Within anisotropic Eliashberg theory in r2SCAN, the Ba-Cu compound BaCu in P6₃/mmc is found to have an anisotropic Eliashberg Tc (r2SCAN) of 0.0 K.
the Dy-Hg compound Dy₂Hg₃ in I4/mmm was studied in anisotropic Eliashberg theory in r2SCAN, where its anisotropic Eliashberg Tc (r2SCAN) equals 0.3 K.